Calculated properties

compound  symmetry  system  method  remark  result
wurtzite-derived Mg<sub>2</sub>PN<sub>3</sub>  -  Li<sub>Mg</sub> center  r2SCAN with HSE06 band edges  further charges may be stable  trap level E<sub>t</sub> − E<sub>v</sub> (0/-1) 0.68 eV; trap depth E<sub>c</sub> − E<sub>t</sub> (0/-1) 4.39 eV
HfZrO4  P-4m2  -  r²SCAN  -  powder SHG coefficient 0.86 pm/V; largest second-harmonic generation d coefficient for all-parallel polarisations 1.17 pm/V; nonlinear optical Miller delta δ<sub>M</sub> 0.014 pm/V
3R-calcium digermanide  -  -  r2SCAN + SOC  The undoped crystal's own electrons and holes change the coefficient by 10 μV/K or more up to 10²⁰ per cm³ at 300 K, up to 10²⁰ at 600 K and up to 10²⁰ at 900 K, and the second set's often at heavier doping and lower temperature too. Those values, of which some even have their sign reversed, hang on the overlap, and on giving electrons and holes the same relaxation time. r2SCAN can close a real gap  σ/τ at zero doping and T = 300 K 71 ×10¹⁸ per Ω m s; σ/τ at zero doping and T = 600 K 72 ×10¹⁸ per Ω m s; σ/τ at zero doping and T = 900 K 74 ×10¹⁸ per Ω m s
Li<sub>16</sub>Zn<sub>8</sub>Al<sub>16</sub>Se<sub>37</sub>S<sub>2</sub>  P1  -  r2SCAN+rVV10  -  formation energy per atom -1.13 eV atom⁻¹
BaRhOF<sub>4</sub>  Pbcm  -  r²SCAN  -  nearest-neighbour bond length d(Rh–O) 1.89 Å; nearest-neighbour bond length d(Rh–F) 1.93 Å; nearest-neighbour bond length d(Ba–F) 2.58 Å
Na<sub>2</sub>TiO<sub>3</sub>  C2/c  -  r²SCAN  -  calculated band gap 4.15 eV
vertical PtSeTe/MoSe<sub>2</sub> heterostructure of monolayers  -  -  r2SCAN+rVV10 with HSE06 band edges  -  conduction band offset ΔE<sub>c</sub> (positive if lower in MoSe<sub>2</sub>) 0.0712 eV
Cs<sub>2</sub>LiAg<sub>3</sub>Cl<sub>4</sub>I<sub>2</sub>  P1  -  GGA-PBEsol  -  isotropic shear modulus μ (Hill approximation) 3.63 GPa; polycrystalline Young's modulus (Hill) 9.68 GPa; Γ-point frequency of the computational cell's topmost phonon branch 420.6 cm^-1; enthalpy of mixing ΔH<sub>mix</sub> from the P21/m end members CsLi<sub>2</sub>Cl<sub>2</sub>I and CsAg<sub>2</sub>Cl<sub>2</sub>I 2.763 meV/atom; Poisson's ratio (Hill) 0.334; polycrystalline longitudinal elastic wave velocity v<sub>l</sub> 1.831 km s⁻¹